Within PET-OMat-S (machine-learned potential), Na3Ca3AsSb2 (space group #189) is found to have a unit cell volume of 250.6 Å³, a number of atoms in the cell of 9 and a volume per atom of 27.84 Å³.
Within r²SCAN, ScTiPd6 (space group #225) is found to have a unit cell volume of 485.8 Å³ and a number of formula units Z of 4.
TaPd (space group #129) was studied in PBEsol, where its unit cell volume (Z = 2) equals 64.45 Å³.
AgGaSnO2 (space group #24) was studied in r2SCAN+rVV10, where its unit cell volume equals 298.8 Å³ and its number of formula units Z equals 4.
Within PBEsol, NiGe (space group #59) is found to have a unit cell volume of 51.11 Å³ and a number of atoms in the cell of 4.
Within r²SCAN, AgCdIn2 (space group P4/mmm) is found to have a unit cell volume (4 atoms) of 88.36 Å³.
Within TPSS, ZrGe (space group #194) is found to have a unit cell volume (Z = 2) of 84.37 Å³.
In2SnTe (space group #122) was studied in r2SCAN+D3(BJ), where its unit cell volume equals 575.2 Å³ and its number of atoms in the cell equals 16.